Computed values

DFT-r2SCAN run on Pd3Au2Zn (Cmmm) finished: unscreened plasma energy of free electrons = 5.59 eV, least unscreened plasma energy over polarisations = 5.37 eV, plasmonic quality −ε1/ε2 at 633 nm = 0.51, sunlight absorbed by an opaque piece = 36 %, daylight through a 10 nm film = 28 %, width of hyperbolic range = 0.00 eV
DFT-r2SCAN run on Y-Mg-Ag-Au compound Y3Mg2AgAu3 (Amm2) finished: unscreened plasma energy of free electrons = 4.04 eV, least unscreened plasma energy over polarisations = 3.51 eV, lowest plasmon = 11.74 eV, plasmonic quality −ε1/ε2 at 633 nm = 0.29, sunlight absorbed by an opaque piece = 35 %, daylight through a 10 nm film = 28 %